DFT results

According to r2SCAN with HSE06 band edges, Zn on the Mg site (Zn_Mg) in MgZn₃O₄ (Pmn2₁) (under the most favorable growth conditions for the defect) has a formation energy with Fermi level in mid gap of -0.10 eV.
At the r2SCAN with HSE06 band edges level, N on P's site in LaSi2P6 (Cmc21) (site 4a at 0 0.16 0.72, in the growth that favours it most) (remark: further charges may be stable) shows a formation energy with Fermi level in mid gap of 1.90 eV.
According to r2SCAN with HSE06 band edges, a Ge-for-Sb substitution (Ge_Sb) in half-Heusler YPtSb (under the most favorable growth conditions for the defect) has a formation energy with Fermi level in mid gap of 0.09 eV.
At the r2SCAN with HSE06 band edges level, a Cl-for-F substitution (Cl_F) in AuOF (R-3) (equilibrated with the crystal's decomposition phases) shows a formation energy with Fermi level in mid gap of 0.64 eV.
At the r2SCAN with HSE06 band edges level, Mo on V's site in Cu3VSe4 (P-43m) (in the growth that favours it most) (remark: further charges may be stable) shows a formation energy with Fermi level in mid gap of 0.18 eV.
According to r2SCAN+rVV10 with HSE06 band edges, P on the In site (P_In) in zinc-blende InP (F-43m) (under the most favorable growth conditions for the defect) has a formation energy with Fermi level in mid gap of 1.65 eV.
At the r2SCAN+rVV10 with HSE06 band edges level, a S monovacancy (V_S) in Mg₃Se₂S (Cc) (under the most favorable growth conditions for the defect) shows a formation energy with Fermi level in mid gap of 1.43 eV.
According to r2SCAN+rVV10 with HSE06 band edges, an As-for-Se substitution (As_Se) in InGeSe (R-3m) (under the most favorable growth conditions for the defect) has a formation energy with Fermi level in mid gap of 0.64 eV.
According to r2SCAN with HSE06 band edges, an As-for-Se substitution (As_Se) in CoPSe (Pbca) (under the most favorable growth conditions for the defect) has a formation energy with Fermi level in mid gap of 0.32 eV.
At the r2SCAN+rVV10 with HSE06 band edges level, a Cl-for-S substitution (Cl_S) in WS₂ (P-6m2) (Wyck. 2h, x/a = 1/3, y/b = 2/3, z/c = 0.08, growth limit with the lowest defect E_f) shows a formation energy with Fermi level in mid gap of 1.29 eV.
According to r2SCAN with HSE06 band edges, a S interstitial (Sᵢ) in HgZnS₂ (P-4m2) (under the most favorable growth conditions for the defect) has a formation energy with Fermi level in mid gap of 1.61 eV.
At the r2SCAN with HSE06 band edges level, a P monovacancy (V_P) in Ga₂SbP (I-42d) (under the most favorable growth conditions for the defect) shows a formation energy with Fermi level in mid gap of 1.75 eV.
At the r2SCAN+rVV10 with HSE06 band edges level, Bi vacancy in BiSb3Te6 (Cm) (in the growth that favours it most) shows a formation energy with Fermi level in mid gap of 0.22 eV.
At the r2SCAN with HSE06 band edges level, O on the S site (O_S) in HfOS (P2₁3) (under the most favorable growth conditions for the defect) shows a formation energy with Fermi level in mid gap of 1.52 eV.
According to r2SCAN with HSE06 band edges, an O monovacancy (V_O) in BaCa(CO₃)₂ (P2₁/m) (Wyckoff 4f, x = 0.35, y = 0.54, z = 0.11, most favourable chemical potentials for this defect) has a formation energy with Fermi level in mid gap of 2.03 eV.
According to r2SCAN with HSE06 band edges, O on P's site in Ba3(BO3)P (P63/mmc) (in the growth that favours it most) has a formation energy with Fermi level in mid gap of 1.41 eV.
At the r2SCAN+rVV10 with HSE06 band edges level, a Ni-for-Ca substitution (Ni_Ca) in SrCa₂Te₃ (Immm) (under the most favorable growth conditions for the defect) shows a formation energy with Fermi level in mid gap of 1.69 eV.
According to r2SCAN with HSE06 band edges, a F-for-O substitution (F_O) in La₄Zr₃O₁₂ (P1) (1a site at x = 0.66, y = 0.49, z = 0.18, growth conditions giving the lowest defect formation energy) has a formation energy with Fermi level in mid gap of -1.19 eV.
According to r2SCAN with HSE06 band edges, a N interstitial (Nᵢ) in Ba₃NF₃ (P2₁/m) (equilibrated with the crystal's decomposition phases) has a formation energy with Fermi level in mid gap of 0.35 eV.
According to r2SCAN+rVV10 with HSE06 band edges, a H monovacancy (V_H) in C₁₀H₁₀Na₂O₈S₂ (P2₁/c) (Wyckoff position 4e at (0.32, 0.24, 0.87), chemical potentials fixed by the host's decomposition products) has a formation energy with Fermi level in mid gap of 2.19 eV.
According to r2SCAN with HSE06 band edges, a Fe-for-Ba substitution (Fe_Ba) in rhombohedral BaTiO₃ (under the most favorable growth conditions for the defect) (remark: further charges may be stable) has a formation energy with Fermi level in mid gap of 1.19 eV.
At the r2SCAN with HSE06 band edges level, F on the O site (F_O) in BaWTeO₅F₂ (P2₁/c) (4e site, x = 0.41, y = 0.25, z = 0.99, in the growth limit that most favours the defect) (remark: further charges may be stable) shows a formation energy with Fermi level in mid gap of 0.23 eV.
At the r2SCAN with HSE06 band edges level, Sb on the Rh site (Sb_Rh) in RhSbS₃ (Pnma) (under the most favorable growth conditions for the defect) shows a formation energy with Fermi level in mid gap of 0.62 eV.
According to r2SCAN+rVV10 with HSE06 band edges, a Li-for-Zn substitution (Li_Zn) in ZnBr₂ (I4₁/acd) (under the most favorable growth conditions for the defect) (remark: further charges may be stable) has a formation energy with Fermi level in mid gap of 0.82 eV.
At the r2SCAN+rVV10 with HSE06 band edges level, a Cl interstitial (Clᵢ) in BaPtCl₆ (C2/c) (equilibrated with the crystal's decomposition phases) shows a formation energy with Fermi level in mid gap of 1.98 eV.
At the r2SCAN with HSE06 band edges level, a Be interstitial (Beᵢ) in chalcopyrite BeSiAs₂ (I-42d) (under the most favorable growth conditions for the defect) shows a formation energy with Fermi level in mid gap of 2.79 eV.
At the r2SCAN+rVV10 with HSE06 band edges level, Si on N's site in C9H5N3 (P21/c) (site 4e at 0.38 0.04 0.66, in equilibrium with the phases into which the crystal would decompose) shows a formation energy with Fermi level in mid gap of 4.56 eV.
According to r2SCAN with HSE06 band edges, a Ga interstitial (Gaᵢ) in orthorhombic AgGaS₂ (under the most favorable growth conditions for the defect) (remark: further charges may be stable) has a formation energy with Fermi level in mid gap of 1.98 eV.
According to r2SCAN+rVV10 with HSE06 band edges, Mg on Ga's site in Cu2Ga2Te3S (C2) (in the growth that favours it most) has a formation energy with Fermi level in mid gap of 0.42 eV.
According to r2SCAN with HSE06 band edges, a N-for-O substitution (N_O) in Cu₂O₃ (Fdd2) (16b position, fractional coordinates 0.02, 0.33, 0.12, equilibrated with the material's decomposition products) has a formation energy with Fermi level in mid gap of 3.17 eV.
According to r2SCAN with HSE06 band edges, Ga on the Cd site (Ga_Cd) in CdGaAsS (R3m) (under the most favorable growth conditions for the defect) has a formation energy with Fermi level in mid gap of 0.00 eV.
At the r2SCAN+rVV10 with HSE06 band edges level, N on Se's site in Bi4(P2Se6)3 (P-1) (site 2i at 0.3 0.19 0.24, in the growth that favours it most) (remark: further charges may be stable) shows a formation energy with Fermi level in mid gap of 1.87 eV.